DFT results

Compound; Symmetry; Method; Result
S8Ti7Zr; #187; PET-MAD-S 1.6 (machine-learned potential); "unit cell volume 245.4 Å³; number of formula units Z 1"
P4ScY4Zr3; #12; MACE-MPA-0 (machine-learned potential); "unit cell volume 495.1 Å³; number of formula units Z 2; volume per atom 20.63 Å³"
AlCuN3P; #20; r2SCANh; "unit cell volume 234.2 Å³; number of atoms in the cell 24; volume per atom 9.760 Å³"
BaCoO2; P3121; DFT-r2SCAN; unit cell volume (Z = 3) 198.6 Å³